Within PET-MAD-S 1.6 (machine-learned potential), Cd3Mg3Zn2S5Se3 (Cm) is found to have a unit cell volume of 769.7 Å³ and a number of formula units Z of 2.
hexagonal Zr5Pb3Ge (P63/mcm) was studied in r²SCAN, where its unit cell volume (Z = 2) equals 399.8 Å³.
Within r²SCAN, orthorhombic ordered LiY7Sn0.5Si7.5 (Pmm2) is found to have a unit cell volume of 694.1 Å³, a number of atoms in the cell of 32 and a volume per atom of 21.69 Å³.
Within PET-OMat-S+D3(BJ) (machine-learned potential), Li3Zr3Pd2PtGa3 (Imm2) is found to have a unit cell volume of 367.1 Å³ and a number of atoms in the cell of 24.
Within r²SCAN+rVV10, orthorhombic RuF2Br2 (Cmmm) (remark: not the ground state) is found to have a unit cell volume of 196.1 Å³ and a number of formula units Z of 2.
Within r²SCAN, CaNbNO2 (I4/mcm) is found to have a unit cell volume of 244.1 Å³ and a number of atoms in the cell of 20.
tetragonal AgZn2AlTe4 (P-42m) was studied in r²SCAN+rVV10, where its unit cell volume (Z = 1) equals 233.4 Å³.
tetragonal Bi2O2Te (I4/mmm) was studied in MACE-MPA-0 (machine-learned potential), where its unit cell volume equals 205.7 Å³ and its number of formula units Z equals 2.